Calculated properties

spinel ZnMn2O4 by r²SCAN+U -> formation energy ΔE_cp relative to the most competing phases -33 meV atom⁻¹
triclinic Tl4TiS4 (P-1) by r²SCAN+rVV10 -> formation energy ΔE_cp relative to the most competing phases 7 meV atom⁻¹
monoclinic ordered K0.5Na0.5AlS2 (P21) by r²SCAN+rVV10 -> formation energy ΔE_cp relative to the most competing phases 35 meV atom⁻¹
monoclinic CuBeInS3 (Cc) by r2SCAN -> formation energy ΔE_cp relative to the most competing phases 31 meV atom⁻¹
triclinic C4S4F6 (P-1) by r²SCAN+D4 -> formation energy ΔE_cp relative to the most competing phases 261 meV atom⁻¹
cubic Mg3Si6P8 (P4332) by r²SCAN+rVV10 -> formation energy ΔE_cp relative to the most competing phases 9 meV atom⁻¹
hexagonal NaSnSb (P63mc) by r²SCAN+rVV10 -> formation energy ΔE_cp relative to the most competing phases 53 meV atom⁻¹
trigonal Ba2H2BrF (P3m1) by r²SCAN+rVV10 -> formation energy ΔE_cp relative to the most competing phases 8 meV atom⁻¹
Li2ZnBr4 (Pmn21) by r²SCAN+rVV10 -> formation energy ΔE_cp relative to the most competing phases 13 meV atom⁻¹
rhombohedral NaDyTi2O6 (R3) by r2SCAN -> formation energy ΔE_cp relative to the most competing phases 50 meV atom⁻¹
tetragonal KFeI4 (P4/nbm) by r²SCAN+rVV10 -> formation energy ΔE_cp relative to the most competing phases 32 meV atom⁻¹
triclinic C3H4O2Se (P-1) by r²SCAN+rVV10 -> formation energy ΔE_cp relative to the most competing phases 262 meV atom⁻¹
orthorhombic BiSI (Pmmn) by r²SCAN+rVV10 -> formation energy ΔE_cp relative to the most competing phases 48 meV atom⁻¹
tetragonal NaPdH2 (P4/mmm) by r2SCAN -> formation energy ΔE_cp relative to the most competing phases -10 meV atom⁻¹, density of states at the Fermi energy 0.13 per eV per atom
tetragonal ordered BaZr0.5Ti0.5S3 (I4/m) by r²SCAN+rVV10 -> formation energy ΔE_cp relative to the most competing phases 25 meV atom⁻¹
BaSO4 (P-1) by r2SCAN -> formation energy ΔE_cp relative to the most competing phases 37 meV atom⁻¹
KNaSn2I6 (R3) by r2SCAN -> formation energy ΔE_cp relative to the most competing phases 25 meV atom⁻¹